Computed values

melt-quenched amorphous (SiO$_{2}$)$_{0.586}$(MgO)$_{0.366}$(K$_{2}$O)$_{0.047}$ by r²SCAN+rVV10 (remark: a learned potential made the glass) → density 2.513 g/cm³, Young's modulus 69.309 GPa, mean coordination of the cations 4.542, mean bond length 1.955 Å, formation energy -2.936 eV/atom
Ba2IrO5 (Pnma) by hybrid DFT (HSE06) → electronic permittivity 5.23, refractive index 2.29, birefringence 0.110, reflectance below the gap 0.153, electronic polarisability 16.8 Å³ per formula unit
SiGe (R3m), neutral Ge-on-Si antisite (site 5 of 8), 48-atom cell, Si-rich by DFT (PBEsol) → formation energy -0.05 eV
Hf4PdAl (I422) by DFT (r2SCAN) → shear modulus 24.6 GPa, Young's modulus 69.4 GPa, Poisson ratio 0.41, density 11.9 g/cm³, hydrostatic bulk modulus 128 GPa, universal anisotropy index 1.7